First-principles data

When trigonal niobium disulfide (NbS₂) (space group No. 164) is calculated with GFN1-xTB (tight binding), the volume of the unit cell (Z = 1) is 45.97 Å³.
When orthorhombic F₃HfNb (space group No. 47) is calculated with r²SCAN, the volume of the unit cell is 101.8 Å³ and the number of formula units Z is 1.
When monoclinic FO₃SV (space group No. 14) is calculated with PBE+U, the volume of the unit cell is 316.1 Å³ and the number of formula units Z is 4.
We ran r²SCAN on orthorhombic Ag₂Pt₆Zn (space group No. 69) and found that its volume of the unit cell is 555.5 Å³ and its number of atoms in the cell is 36.
We ran r2SCAN+rVV10 on trigonal NbSe₄Te₄W₃ (space group No. 156) and found that its volume of the unit cell is 281.9 Å³ and its number of formula units Z is 1.
We ran r²SCAN on cubic MnRuSiV (space group No. 216) and found that its volume of the unit cell (16 atoms) is 191.4 Å³ and its volume per atom is 11.96 Å³.
We ran CHGNet 0.3.0 (machine-learned potential) on orthorhombic Co₃Ga₂Ni₃ (space group No. 47) and found that its volume of the unit cell (Z = 1) is 91.86 Å³.
When HgCdSeTe (space group R3m) is calculated with rSCAN, the volume of the unit cell (hexagonal axes) is 386.4 Å³, the number of formula units Z is 3 and the volume per atom is 32.20 Å³.
When Ga2BAlN3As (space group Pm) is calculated with BLYP, the volume of the unit cell (8 atoms) is 101.1 Å³ and the volume per atom is 12.64 Å³.
We ran r²SCAN on zircon-type ZrSiO₄ and found that its volume of the unit cell is 263.0 Å³ and its number of atoms in the cell is 24.
We ran r²SCAN on monoclinic ClIK (space group No. 8) and found that its volume of the unit cell is 492.1 Å³, its number of atoms in the cell is 12 and its volume per atom is 41.01 Å³.
When monoclinic Ca₂O₈Si₃ (space group No. 12) is calculated with r²SCAN, the volume of the unit cell (Z = 2) is 269.9 Å³.
When half-Heusler TaCoSn (space group F-43m) is calculated with LDA, the volume of the unit cell is 199.2 Å³, the number of atoms in the cell is 12 and the volume per atom is 16.60 Å³.
We ran PBEsol on triclinic Ag₂AlGaS₆Zn₂ (space group No. 1) and found that its volume of the unit cell is 243.6 Å³ and its number of formula units Z is 1.
We ran r²SCAN on orthorhombic CGe₅Sn₂ (space group No. 35) and found that its volume of the unit cell (16 atoms) is 358.3 Å³.
We ran HSE06 on cubic Ir₇Ta (space group No. 225) and found that its volume of the unit cell (Z = 4) is 458.6 Å³.